Simulation summary

Q: What does r²SCAN give for monoclinic Fe₁₂Cu₂Al₃₇ in Cm?
A: The energy above hull is 5 meV/atom, the cohesive energy is 4.08 eV/atom, the states at Fermi level is 0.29 per eV per atom, the unenhanced Sommerfeld coefficient is 34.7 mJ/(mol K²) and the density is 4.15 g/cm³.

Q: What does r²SCAN give for orthorhombic LaNi₂GaN in Cmcm?
A: The energy above hull is 113 meV/atom, the cohesive energy is 4.87 eV/atom, the states at Fermi level is 0.53 per eV per atom, the unenhanced Sommerfeld coefficient is 6.25 mJ/(mol K²) and the density is 7.66 g/cm³.

Task: estimate the r²SCAN result for tetragonal Li₂CN₂ in I4/mmm.
Answer: isochoric heat capacity (50 K) 7.0 J/(mol K), isochoric heat capacity (100 K) 25.0 J/(mol K), isochoric heat capacity (200 K) 60.0 J/(mol K), isochoric heat capacity (298 K) 80.0 J/(mol K), isochoric heat capacity (600 K) 104.5 J/(mol K) and isochoric heat capacity (1000 K) 115.0 J/(mol K)

Task: estimate the r²SCAN result for Na6Mg(SO4)4 in P21/c.
Answer: isochoric heat capacity (50 K) 100 J/(mol K), isochoric heat capacity (100 K) 235 J/(mol K), isochoric heat capacity (200 K) 381 J/(mol K), isochoric heat capacity (298 K) 462 J/(mol K), isochoric heat capacity (600 K) 589 J/(mol K) and isochoric heat capacity (1000 K) 637 J/(mol K)

Q: What does r2SCAN+U+rVV10 give for trigonal V₃ICl₇ in P3m1?
A: The energy above hull is 37 meV/atom, the states at Fermi level is 0.31 per eV per atom, the unenhanced Sommerfeld coefficient is 7.9 mJ/(mol K²), the density is 3.19 g/cm³ and the formation energy with spin-orbit coupling is -1.391 eV/atom.

Task: estimate the r²SCAN result for NiPtCu in I4mm.
Answer: energy above hull 87 meV/atom, cohesive energy 4.79 eV/atom, states at Fermi level 0.93 per eV per atom, unenhanced Sommerfeld coefficient 6.60 mJ/(mol K²), density 13.97 g/cm³ and formation energy with spin-orbit coupling -0.045 eV/atom

Q: What does r²SCAN give for MgRh4Ir in C2/m?
A: The energy above hull is 99 meV/atom, the cohesive energy is 5.21 eV/atom, the states at Fermi level is 1.33 per eV per atom, the unenhanced Sommerfeld coefficient is 18.78 mJ/(mol K²), the density is 12.28 g/cm³ and the formation energy with spin-orbit coupling is -0.117 eV/atom.

Q: What does r²SCAN give for Hf4CoSi in I422?
A: The energy above hull is 82 meV/atom, the cohesive energy is 6.26 eV/atom, the states at Fermi level is 0.65 per eV per atom, the unenhanced Sommerfeld coefficient is 9.18 mJ/(mol K²), the density is 12.12 g/cm³ and the formation energy with spin-orbit coupling is -0.456 eV/atom.